Calculated properties

## MgIn2SnP4 in P-42m
r²SCAN+rVV10 results
unit-cell volume: 200.6 Å³
number of atoms in the cell: 8